Calculations on indium(I) tetrafluoroborate in Pmn21 with r2SCAN meta-GGA yield a powder d_eff of 0.80 pm/V, a maximum second-order NLO coefficient d for co-polarized fundamental and SH waves of 1.13 pm/V and a Miller's rule coefficient Δ of 0.313 pm/V. With r²SCAN with HSE06 band edges, we obtain for a Mo substitutional on As in barium arsenate in R-3m a FWHM at 300 K of the luminescence from hole capture by a centre of charge 0 of 0.82 eV. Calculations on electrons as charge carriers in Nb3O24P6Rh in R3 with r²SCAN + SOC (remark: The electrons are so heavy that they may hop rather than move in bands, which the calculation assumes) yield a peak τ-scaled power factor σS²/τ at 300 K of 5.4 ×10¹⁰ W/(m K² s), a peak τ-scaled power factor σS²/τ at 600 K of 5.2 ×10¹⁰ W/(m K² s) and a peak τ-scaled power factor σS²/τ at 900 K of 4.9 ×10¹⁰ W/(m K² s). Calculations on Fe10NbY in Pmmm with r²SCAN + SOC yield a MAE per unit volume of 0.036 MJ/m³, a magnetocrystalline energy of 0.0038 meV per magnetic atom, an anisotropy field of 0.057 T, a dimensionless magnetic hardness (κ) of 0.13, a BH_max limit of 70 kJ/m³ and a μ₀M_spin of 1.59 T. Calculations on BaGaSnH in P3m1 (at 600 K) with r2SCAN meta-GGA yield a lattice contribution to thermal conductivity in the isotopically pure limit of 3.4 W/mK and a CV/V of 1.56 MJ/(m³ K). Calculations on AgAuLa in Immm with r2SCAN meta-GGA yield a Drude plasma frequency of 4.51 eV, a Fermi velocity vF (rms) of 5.11 ×10⁵ m/s, a figure of merit ρ0λ of 13.5 ×10⁻¹⁶ Ω m², a smallest intraband plasma frequency of 3.67 eV, an ωp,max of 5.04 eV and a figure of merit ρλ along the optimal transport axis of 10.9 ×10⁻¹⁶ Ω m². With r²SCAN+rVV10, we obtain for Tl2AcPuS4 in P2/m an avg. Bader charge (Tl) of 0.59 e, an avg. Bader charge (Ac) of 2.04 e, an avg. Bader charge (Pu) of 1.83 e and an avg. Bader charge (S) of -1.26 e. With r2SCAN meta-GGA, we obtain for Y2Cu2Sb in P4/mbm a real dielectric function ε1(633 nm) of 5.1 and an imaginary relative permittivity (2nk) at 633 nm of 17. With optPBE-vdW, we obtain for Mg4SSe3 in Pm-3m (-1.6% strain applied along the [110] axis) a calculated direct band gap of 1.897 eV. Calculations on Ni2Sc3Y in C2/m with r2SCAN meta-GGA yield a real dielectric function ε1(633 nm) of -0.13 and an imaginary relative permittivity (2nk) at 633 nm of 16. Calculations on W substituting for Sc in Sc4TiN4 in I4/m (1 in 16) with SevenNet-0 (machine-learned potential) yield a substitutional energy of 3.4 eV. Calculations on the (01-11) surface of B24CaTi11 in R-3m with r2SCAN meta-GGA yield a surface formation energy of 3.2 J/m2. Calculations on Al5Ba4CaIn in P-6m2 with r2SCAN meta-GGA yield a principal EFG component Vzz at the Ca site of -0.46 ×10²¹ V/m², a Ca quadrupolar asymmetry parameter ηQ of 0.00, an absolute value of eQV_zz/h at the calcium nucleus of 0.453 MHz, a maximum calcium nuclear quadrupole resonance (NQR) frequency of 0.097 MHz, a principal EFG component Vzz at the In site of 4.87 ×10²¹ V/m² and an In quadrupolar asymmetry parameter ηQ of 0.00. With r²SCAN+U, we obtain for Ca5Mn4O9 in Cm (remark: without LO-TO splitting) a top zone-centre optical mode of 540 cm⁻¹. With r2SCAN meta-GGA, we obtain for CaGa2MgPd2 in P-3m1 a Ca 3d projected DOS at the Fermi level (states/eV per Ca atom) of 0.28, a Pd 4d projected DOS at the Fermi level (states/eV per Pd atom) of 0.19, a Ga 4s projected DOS at the Fermi level (states/eV per Ga atom) of 0.057 and a Ga 4p projected DOS at the Fermi level (states/eV per Ga atom) of 0.59. Calculations on Cu2NiSn4 in C2/m (+2% uniaxial deformation along [001], cell otherwise fixed) with DFT (PBEsol) yield a frequency of the lowest Γ-point optical mode (negative values denote imaginary frequencies) of 71.06 cm⁻¹. Calculations on the (100) surface of Ni4SnU in F-43m (top layer half a plane of U, then 2 Ni) with r2SCAN meta-GGA yield an outward displacement of the outermost U atoms relative to the slab centre of -0.42 Å. Calculations on BaCaAlF7 in P2/c with r2SCAN meta-GGA yield a Ba 5p PDOS per atom integrated over occupied states of 5.9, a DOS-weighted average of E − E_VBM over occupied Ba 5p states of -8.55 eV, an Al 3p PDOS per atom integrated over occupied states of 0.5, a DOS-weighted average of E − E_VBM over occupied Al 3p states of -3.22 eV, a F 2p PDOS per atom integrated over occupied states of 5.8 and a DOS-weighted average of E − E_VBM over occupied F 2p states of -1.73 eV. Calculations on SSe2SnY4 in Imma with HSE06 hybrid DFT yield a calculated band gap in the presence of spin-orbit coupling of 0.00 eV. Calculations on Ca3Mg2Al7 in R-3m with r2SCAN meta-GGA yield a Fermi-level density of states of 0.39 per eV per atom. With r2SCAN meta-GGA, we obtain for K2TiO2Se in C2/c a ΔE(VB1–VB2) of 0.33 eV. With HSE06+D3, we obtain for C34H16 in P21/c a lattice parameter a of 11.52 Å, a unit-cell edge length b of 5.158 Å, a unit cell dimension c of 15.71 Å, a theoretical density of 1.511 g/cm3, a mean NN distance of 1.197 Å and a conventional unit cell angle β of 89.69 degrees. Calculations on AlAu6Ba2Ga in C2/m with r2SCAN meta-GGA yield a CIE L* of 79, an a* coordinate in CIELAB color space of 5, a CIELAB yellow-blue coordinate b* of 1 and a C* (CIELAB color) of 5. With r²SCAN+rVV10, we obtain for MgO(100) [Fm-3m] on a SnO(001) [P4/nmm] substrate a W_sep of 0.286 J/m2, a shortest interatomic distance across the interface of 3.53 Å and an interface dipole of -0.331 eV.